DFT results

CsPdTe [P2₁/c, no. 14] was studied in r2SCAN+rVV10, where its magnetic moment equals 0.00 μB per formula unit.

GdTa₃O₉ [C2/m, no. 12] was studied in r2SCAN, where its net moment per formula unit equals 0.00 μB.

Within r2SCAN, Ti3P [Cmcm] is found to have a net magnetic moment of 0.00 μB/formula unit.

Within r2SCAN+U, V(BF₄)F [C2/c, no. 15] is found to have a net magnetisation per formula unit of 0.00 Bohr magnetons.

AgCdGaTe₃ [C222₁, no. 20] was studied in r2SCAN+rVV10, where its total magnetic moment per formula unit equals 0.00 μB.

Sr₃O₂(SO₄) [P1̄, no. 2] was studied in r2SCAN, where its magnetic moment equals 0.00 μB per formula unit.

Y₄As₂Se₃ [Immm, no. 71] was studied in r2SCAN+rVV10, where its net moment per formula unit equals 0.00 μB.

HfMnCrO₆ [P312, no. 149] was studied in SCAN (remark: another spin order may be lower), where its magnetic moment per formula unit equals 5.00 μB.

Sr₂TiCrTe₆ [P3̄m1, no. 164] was studied in PBEsol (remark: another spin order may be lower), where its net magnetisation per formula unit equals 2.68 Bohr magnetons.

Within r2SCAN+rVV10, Hg₃Cd₇F₂₀ [C2/m, no. 12] is found to have a magnetic moment of 0.00 μB/formula unit.

Within HSE06+D3, SiAsS [Pnna, no. 52] is found to have a net magnetic moment of 0.00 μB/formula unit.

Sn3SbAs [P21/m] was studied in r2SCAN+rVV10, where its total spin moment per formula unit equals 0.00 μB.

MnCrRuO₆ [P4₂nm, no. 102] was studied in r2SCAN+U, where its magnetic moment per formula unit equals 3.00 μB.

Within LAK, tetragonal rutile VO₂ is found to have a total moment μ_tot of 1.00 μB per formula unit.

Within r2SCAN, VFePt₂ [Pmmn, no. 59] (remark: doubtful) is found to have a magnetic moment of 1.67 μB per formula unit.

Within PBEsol, CaRe₂Si₂ [I4/mmm, no. 139] is found to have a magnetic moment of 0.00 μB/formula unit.

Within r2SCAN, V₅SnB₂ [I4/mcm, no. 140] is found to have a net moment of 0.00 μB/formula unit.

Within r2SCAN, LiSCN [C2/m, no. 12] is found to have a total magnetic moment of 0.00 μB per formula unit.

CsPbSb [Cmc2₁, no. 36] was studied in r2SCAN+rVV10, where its net magnetisation per formula unit equals 0.00 Bohr magnetons.

Tl₆RuF₁₂ [P1̄, no. 2] was studied in r2SCAN, where its total spin moment equals 2.00 μB per formula unit.

Within r2SCAN, FeCoSi [Pnma, no. 62] is found to have a net moment per formula unit of 3.41 μB.

Within r2SCAN+rVV10, MnIr₇ [Fm3̄m, no. 225] (remark: not the ground state) is found to have a total spin moment per formula unit of 3.25 μB.

Ti₂Hg₅C [P3̄m1, no. 164] was studied in r2SCAN, where its net moment equals 0.00 μB/formula unit.

Within r2SCANh, Cd₃ZnS₄ [P4̄3m, no. 215] is found to have a total magnetic moment per formula unit of 0.00 μB.

SrZnNiF₆ [P3̄1c, no. 163] was studied in r2SCAN+U, where its magnetic moment equals 2.00 μB per formula unit.

Within r2SCAN, Mn₁₆GeC₄ [C2/m, no. 12] is found to have a total magnetic moment per formula unit of 0.00 μB.

Na2Mg(CO3)2 [R-3m] was studied in r2SCAN, where its total magnetic moment equals 0.00 μB/formula unit.

Ti4Fe3Cu [P4/mmm] was studied in r2SCAN, where its magnetic moment per formula unit equals 0.41 μB.

Within PBE+U, KNiSi2O6 [C2/c] (remark: another spin order may be lower) is found to have a magnetic moment of 1.0 μB per formula unit.

Within r2SCAN, cubic K₂NaYF₆ is found to have a total spin moment of 0.00 μB/formula unit.

Rb3NaMgTeO6 [C2] was studied in r2SCAN, where its total spin moment equals 0.00 μB per formula unit.

MnIrP [P6̄2m, no. 189] was studied in optB88-vdW (remark: another spin order may be lower), where its magnetic moment equals 3.11 μB/formula unit.